Computed values

When Gd3RbTl2S6 in C2/m is calculated with DFT-r2SCAN, the unit cell volume is 652.8 Å³ and the number of formula units Z is 2.
When YCI in C2/m is calculated with r2SCAN+rVV10, the unit cell volume (Z = 4) is 294.5 Å³ and the volume per atom is 24.54 Å³.
When TaW6Nb intermetallic in P4/mmm is calculated with vdW-DF3-opt1, the unit cell volume is 129.5 Å³ and the number of formula units Z is 1.
When LiAl2Te3I in Cm is calculated with r2SCAN+rVV10, the unit cell volume (14 atoms) is 452.8 Å³.
We ran vdW-DF3-opt2 on SrRh5P2 in Immm and found that its unit cell volume (16 atoms) is 252.7 Å³.
When MgMnTe2 in R-3m is calculated with DFT-r2SCAN, the unit cell volume (hexagonal axes) is 308.8 Å³, the number of atoms in the cell is 12 and the volume per atom is 25.73 Å³.
We ran PET-OMat-S+D3(BJ) (machine-learned potential) on Sc3Br2ClI6 in Cm and found that its unit cell volume (24 atoms) is 978.1 Å³.
We ran DFT-r2SCAN on IrSi3As3 in R3c and found that its unit cell volume (hexagonal axes, Z = 6) is 789.2 Å³.